Calculated properties

Compound	Symmetry	Method	Real part of the dielectric function at 633 nm	ε″(633 nm)
Y3Ru3Ge2Si	P-62m	DFT (r2SCAN)	1.6	16